Computed values

Within r2SCAN with spin–orbit coupling, tetragonal manganese nickel gold nitride MnNi2AuN (space group P4/mmm, no. 123) is found to have an orbital moments (spins along a, Ni) of 0.032 μB and an orbital moments (spins along b, Ni) of 0.013 μB.